Calculated properties

Mo2WSe6 (space group Cm) by r2SCAN+D3(BJ) -> cell volume V (18 atoms) 369.0 Å³
rhombohedral In2 Li3 (space group No. 166) by DFT (PBEsol) -> cell volume V (hexagonal axes, Z = 3) 275.8 Å³
hexagonal Bi2 Mn6 Ni1 (space group No. 189) by DFT (PBEsol) (remark: not the ground state) -> cell volume V 146.1 Å³, number of formula units Z 1
orthorhombic Fe1 La4 Mn3 Si4 (space group No. 25) by DFT (PBEsol) -> cell volume V 236.2 Å³, number of formula units Z 1
monoclinic Ba1 Cs2 I6 Sr1 (space group No. 12) by r2SCAN+rVV10 -> cell volume V 971.2 Å³, number of formula units Z 2, volume per atom 48.56 Å³
rhombohedral Ba1 Ge1 Te2 (space group No. 166) by DFT-LDA -> cell volume V (hexagonal axes) 390.4 Å³, number of formula units Z 3
rhombohedral Ca1 Co4 O8 (space group No. 166) by PET-OMat-S (machine-learned potential) -> cell volume V (hexagonal axes) 455.7 Å³, number of formula units Z 3
tetragonal Ga4 Sr5 Zn1 (space group No. 123) by r2SCAN meta-GGA -> cell volume V 292.5 Å³, number of formula units Z 1
InAl3N4 (space group P3m1) by PET-OMat-S+D3(BJ) (machine-learned potential) -> cell volume V (8 atoms) 93.12 Å³
orthorhombic B7 Re1 Y3 (space group No. 63) by r2SCAN meta-GGA -> cell volume V (44 atoms) 523.6 Å³
tetragonal Ag5 Pd3 (space group No. 139) by DFT (PBE) -> cell volume V 268.3 Å³, number of atoms in the cell 16
rhombohedral Co2 Ge4 Pt1 (space group No. 166) by MACE-MPA-0 (machine-learned potential) -> cell volume V (hexagonal axes) 321.8 Å³, number of atoms in the cell 21
monoclinic Cu2 Hg1 Pb1 S3 Se1 (space group No. 9) by PET-OMAD-S (machine-learned potential) -> cell volume V (32 atoms) 714.2 Å³
rhombohedral In1 Sb1 Te3 (space group No. 160) by optB88-vdW -> cell volume V (hexagonal axes) 503.4 Å³, number of atoms in the cell 15
orthorhombic Ba1 Lu2 S4 (space group No. 62) by HSE06 hybrid DFT -> cell volume V 692.4 Å³, number of atoms in the cell 28
trigonal Au1 Pt1 Te6 Ti1 (space group No. 149) by r2SCAN+D4 -> cell volume V (9 atoms) 239.8 Å³
MgCdZn6O8 (space group Imm2) by DFT (PBEsol) -> cell volume V (32 atoms) 412.9 Å³
TaMo7 (space group I4/mmm) by PET-OMat-S (machine-learned potential) -> cell volume V (16 atoms) 256.8 Å³, volume per atom 16.05 Å³
bct Sn (space group No. 139) by SevenNet-l3i5 (machine-learned potential) -> cell volume V (2 atoms) 56.23 Å³, volume per atom 28.11 Å³
Cd2Zn2SeTe3 (space group P3m1) by BEEF-vdW -> cell volume V 256.9 Å³, number of atoms in the cell 8
orthorhombic Hg5 Se5 Te1 Zn1 (space group No. 25) by PBEsol+D3 -> cell volume V (Z = 1) 343.7 Å³
AlScCl6 (space group R3) by PET-OMat-S+D3(BJ) (machine-learned potential) -> cell volume V (hexagonal axes) 575.7 Å³, number of formula units Z 3, volume per atom 23.99 Å³
Na2Mg2AsSb (space group P4mm) by r2SCAN meta-GGA -> cell volume V 150.5 Å³, number of formula units Z 1
rhombohedral Al1 Pt1 Sr2 (space group No. 160) by optB86b-vdW -> cell volume V (hexagonal axes, 12 atoms) 395.4 Å³, volume per atom 32.95 Å³
orthorhombic N3 Nb1 Ti2 (space group No. 71) by r2SCAN meta-GGA -> cell volume V (12 atoms) 118.9 Å³, volume per atom 9.910 Å³
ReTeSe (space group P-1) by r2SCAN+rVV10 -> cell volume V (12 atoms) 283.6 Å³, volume per atom 23.63 Å³
monoclinic Cl6 K1 Os1 (space group No. 15) by r2SCAN+rVV10 -> cell volume V (32 atoms) 859.8 Å³
orthorhombic Ag2 Si1 Te3 (space group No. 36) by DFT (PBEsol) -> cell volume V (24 atoms) 705.1 Å³, volume per atom 29.38 Å³
orthorhombic Ba1 Zn1 (space group No. 63) by DFT-LDA (remark: doubtful: it relaxed to a cell whose proportions differ from the given one's by over 8%) -> cell volume V 233.3 Å³, number of formula units Z 4
cubic O7 Ti1 V2 (space group No. 205) by r2SCAN meta-GGA -> cell volume V (Z = 4) 628.8 Å³
orthorhombic Au5 Ba3 (space group No. 63) by r2SCAN meta-GGA -> cell volume V (Z = 4) 960.3 Å³
cubic Rh1 Sb3 (space group No. 204) by MS2 -> cell volume V (Z = 8) 796.8 Å³